Calculated properties

Task: estimate the r2SCAN+U+rVV10 result for CuCr(NH3)4O4 (C2/c).
Answer: cell volume (Z = 4) 726.0 Å³

Task: estimate the DFT-PBEsol result for Ge5HfN8 (I-4).
Answer: volume of the conventional unit cell (28 atoms) 334.3 Å³